First-principles data

We ran DFT (r2SCAN) on orthorhombic Sc₂Pd₄GeSi [Amm2] and found that its ε″ (interband, 0.5 eV) is 26, its ε″ (interband, 0.75 eV) is 39, its ε″ (interband, 1 eV) is 27, its ε″ (interband, 1.25 eV) is 23, its ε″ (interband, 1.5 eV) is 24 and its ε″ (interband, 2 eV) is 18. When KTl2TiBr6 [P-1] is calculated with r²SCAN+U+rVV10, the EFG V_zz (K) is 1.36 ×10²¹ V/m², the EFG asymmetry parameter η at the K site is 0.08, the modulus of the potassium nuclear quadrupole coupling e²Qq/h is 1.98 MHz, the highest K NQR frequency is 0.993 MHz, the EFG V_zz (Tl) is 2.97 ×10²¹ V/m² and the EFG asymmetry parameter η at the Tl site is 0.33.